NaSnBr3 [Cmc21], +1.5% biaxial strain in the (010) plane, other dimensions held / HSE06 / calculated E_gap 3.0 eV
Mg₆RhSn₂ [P6̄2m] / r2SCAN (remark: metallic, and in good metals electrons carry most of the heat) / Pugh's ratio B/G 2.23 / speed of sound (longitudinal) 4.50 km s⁻¹ / S-wave velocity V_S 2.39 km s⁻¹ / mean sound velocity v_m 2.67 km s⁻¹ / θ_D 288 K / minimum phonon thermal conductivity 0.68 W/(m·K)
Ga₃AlO₆ [Cm] / a photodiode's simulation (drift-diffusion, with HSE06's gap and AMSET on r2SCAN's bands) / J_sat 2462.1 A/cm² / quantum efficiency η at λ = 193 nm 100 %
La₂TaO₄Cl₃ [Pmmn] / r2SCAN / hole effective mass along the a axis 2.0 m0